[r²SCAN+rVV10] Ba2Ge5Si (Amm2): cell volume V = 402.2 Å³, number of formula units Z = 2
[DFT (r2SCAN)] Nb2GeC MAX phase: unit cell volume (Z = 2) = 114.8 Å³, volume per atom = 14.35 Å³
[DFT (LDA)] Ga4Al2P3As3 (Cm): volume of the unit cell = 504.1 Å³, number of formula units Z = 2
[DFT (r2SCAN)] Ca3LaZn4 (P4/mmm): unit cell volume = 199.9 Å³, number of atoms in the cell = 8, volume per atom = 24.99 Å³
[r²SCAN+U] K2MnVCl6 (Fm-3m): cell volume V (Z = 4) = 1002 Å³, volume per atom = 25.04 Å³
[PET-OMat-S (machine-learned potential)] AuNi5 (Cmmm): cell volume V (12 atoms) = 143.8 Å³
[DFT (PBEsol)] B1 CaSe: unit cell volume (Z = 4) = 201.5 Å³, volume per atom = 25.19 Å³
[PBE0] GdGaO3 (Pnma): unit cell volume (20 atoms) = 224.4 Å³, volume per atom = 11.22 Å³